Calculated properties

HSE06 gives the B(Mg)–Ti(Mg) center in rocksalt MgO (remark: B_Mg–Ti_Mg can rearrange into a lower defect) an E_bind (energy released on pairing) for Fermi energy at the valence band edge of 0.08 eV, an E_bind (energy released on pairing) for Fermi energy at mid-gap of 0.12 eV and an E_bind (energy released on pairing) for neutral defects of 0.16 eV.
r2SCAN+U predicts that AlGeBO5 (Pnnm, #58) has a net magnetic moment μ of 0.00 μB/atom.
r2SCAN with HSE06 band edges predicts that the LaC2/diamond(111) interface (remark: this method failed its lab check) has an n-type SBH of 3.91 eV and a p-type SBH of 1.38 eV.
PBEsol predicts that ordered SnGe1.5Si0.5N4 (R3m, #160) (uniaxial [0001] strain of -1.5%) has a V/N of 10.7 A^3/atom.